{"formula": "C7H5ClN4O", "sg": "P2_1/c, monoclinic", "xc": "r²SCAN+rVV10", "electron effective mass [electron masses]": 6.20}
{"formula": "RbLiZrSe3", "sg": "P2_1/m, monoclinic", "xc": "r²SCAN+rVV10", "electron effective mass [electron masses]": 0.92}
{"formula": "ScAlO3 perovskite", "sg": "Pnma", "xc": "HSE06 with spin-orbit coupling where it matters, over all directions", "electron effective mass [electron masses]": 3.25}
{"formula": "KTlCu4Nb2S8", "sg": "Pm", "xc": "GGA-PBEsol", "electron effective mass [electron masses]": 0.78}
{"formula": "SnSi2O6", "sg": "C222, orthorhombic", "case": "+2.4% biaxial strain in the (001) plane, other dimensions held", "xc": "rev-vdW-DF2", "electron effective mass [electron masses]": 0.58}
{"formula": "K3Cu(CN)4", "sg": "R3c", "xc": "r²SCAN", "electron effective mass [electron masses]": 4.10}
{"formula": "Cs5CuO2Te", "sg": "P4/mmm, tetragonal", "xc": "GGA-PBEsol", "electron effective mass [electron masses]": 0.48}
{"formula": "Fe4Ti2O9", "sg": "P-1, triclinic", "xc": "r²SCAN+U", "electron effective mass [electron masses]": 35.00}
{"formula": "KMo2O6F", "sg": "C2/c, monoclinic", "xc": "r²SCAN", "electron effective mass [electron masses]": 3.90}
{"formula": "Ga2Al2BN5", "sg": "R3m, rhombohedral", "xc": "GGA-PBEsol", "electron effective mass [electron masses]": 0.43}
{"formula": "Cs2PCl7", "sg": "Fm-3m, cubic", "xc": "r²SCAN+rVV10", "electron effective mass [electron masses]": 0.45}
{"formula": "ScPO4 (scandium(III) phosphate)", "sg": "Cmcm, orthorhombic", "xc": "MS1", "electron effective mass [electron masses]": 1.38}
{"formula": "Zn3Se2Te", "sg": "I-4m2, tetragonal", "xc": "r²SCAN", "electron effective mass [electron masses]": 0.12}
{"formula": "CsHgF6", "sg": "C2/m, monoclinic", "xc": "r²SCAN", "electron effective mass [electron masses]": 13.00}
{"formula": "Li2HgPdF8", "sg": "Cmmm, orthorhombic", "xc": "r²SCAN", "electron effective mass [electron masses]": 14.00}
{"formula": "Bi3NbO7", "sg": "C2221", "case": "+2.4% biaxial strain in the (010) plane", "xc": "r²SCAN", "electron effective mass [electron masses]": 0.66}
{"formula": "Pb3Ga3Ge2SbO14", "sg": "P321", "xc": "SG4", "electron effective mass [electron masses]": 0.51}
{"formula": "CaDyCuTe3", "sg": "P21/m", "xc": "r²SCAN+rVV10", "electron effective mass [electron masses]": 0.38}
{"formula": "Zn2ScO2(PO4)", "sg": "C2/c, monoclinic", "xc": "r²SCAN", "electron effective mass [electron masses]": 0.47}
{"formula": "Cs3TbAc2Se6", "sg": "C2/m", "xc": "r²SCAN+rVV10", "electron effective mass [electron masses]": 0.52}
{"formula": "KMnSnCl5", "sg": "C2/c, monoclinic", "xc": "r²SCAN+U+rVV10", "electron effective mass [electron masses]": 3.10}
{"formula": "SrFeOSe", "sg": "Pnma, orthorhombic", "xc": "r²SCAN", "electron effective mass [electron masses]": 2.70}
{"formula": "KRbH2I4", "sg": "I422, tetragonal", "xc": "GGA-PBEsol", "remark": "doubtful", "electron effective mass [electron masses]": 0.29}
{"formula": "C4H10N2O2", "sg": "Pnma, orthorhombic", "case": "+0.8% biaxial strain in the (100) plane", "xc": "r²SCAN+D4", "electron effective mass [electron masses]": 2.28}
{"formula": "Li4SnPbI8", "sg": "P-1, triclinic", "xc": "PBEsol+D3", "electron effective mass [electron masses]": 0.27}
{"formula": "Sr3V2O8 (strontium orthovanadate)", "sg": "C2/m, monoclinic", "xc": "r²SCAN", "remark": "doubtful", "electron effective mass [electron masses]": 2.21}
{"formula": "Ag2PdCl2F2", "sg": "Cmce", "xc": "r²SCAN", "electron effective mass [electron masses]": 2.10}
{"formula": "Ca3Co(SeO3)4", "sg": "I4_1/a, tetragonal", "xc": "r²SCAN+U", "electron effective mass [electron masses]": 14.00}
{"formula": "Ge3S2I2", "sg": "C2/m", "case": "sheet, 2 layers", "xc": "r²SCAN", "electron effective mass [electron masses]": 0.15}
{"formula": "InAl4P2As3", "sg": "I-4m2, tetragonal", "xc": "HSE06", "remark": "doubtful", "electron effective mass [electron masses]": 0.39}
{"formula": "Ca11Al14O32", "sg": "C2", "xc": "r²SCAN", "electron effective mass [electron masses]": 0.56}
{"formula": "Tl2In3Br3I2", "sg": "C2/m", "xc": "r²SCAN", "electron effective mass [electron masses]": 0.29}